Cu1 Ni15 Ti4 [#123] by DFT (r2SCAN) → net moment per formula unit 1.72 μB
Br5 K1 U1 [#15] by r²SCAN+U → total spin moment 0.00 μB per formula unit
Cs1 Sc2 Te2 Zr1 [#123] by DFT (PBEsol) → net moment 0.00 μB/formula unit
Cu4 V1 Zn5 [#123] by DFT (r2SCAN) → total spin moment 0.00 μB/formula unit